Computed values

At the DFT (r2SCAN) level, MgNi2Sn (space group No. 194) shows an imaginary dielectric function ε2 (interband only) at 3 eV of 12 and an imaginary dielectric function ε2 (interband only) at 5 eV of 6.4.
At the DFT (r2SCAN) level, TiVZn (space group No. 11) shows a Ti-site Vzz of -2.76 ×10²¹ V/m², an EFG asymmetry parameter η at the Ti site of 0.42, a Ti quadrupolar coupling constant CQ (absolute value) of 16.5 MHz, a frequency of the uppermost Ti NQR line of 3.47 MHz, a V-site Vzz of 2.01 ×10²¹ V/m² and an EFG asymmetry parameter η at the V site of 0.12.
At the DFT (r2SCAN) level, Ba3ZnSn3 (space group C2/m) shows a ⟨q_Bader⟩(Ba) of 1.19 e, a ⟨q_Bader⟩(Zn) of -0.23 e and a ⟨q_Bader⟩(Sn) of -1.11 e.
According to r²SCAN+rVV10, an orthorhombic iron diselenide (101)/tetragonal zinc gallium telluride (001) stack, fit 3 has a work of interfacial separation of 0.856 J m⁻², a minimum distance across the interface d_min of 2.53 Å and an interface dipole of 0.265 eV.
At the hybrid DFT (HSE06) level, GdHBrCl (space group No. 187) shows a theoretical band gap of 4.9 eV.
According to DFT (r2SCAN), Pd6SnTe (space group No. 123) has an enthalpy of formation of -0.3 eV/atom.
According to DFT (r2SCAN), Li4TaN3 (space group No. 73) has a Li a-axis RMS displacement at 298 K of 0.105 Å, a Li rms displacement from equilibrium along b, ⟨u_b²⟩^(1/2), at 298 K of 0.104 Å, an rms displacement of Li along c at 298 K of 0.103 Å, a Ta a-axis RMS displacement at 298 K of 0.060 Å, a Ta rms displacement from equilibrium along b, ⟨u_b²⟩^(1/2), at 298 K of 0.057 Å and an rms displacement of Ta along c at 298 K of 0.057 Å.
According to hybrid DFT (HSE06), TiTa2Mn (space group P4/mmm) has a lowest ω_opt(Γ) (< 0 if imaginary) of 106.3 cm^-1.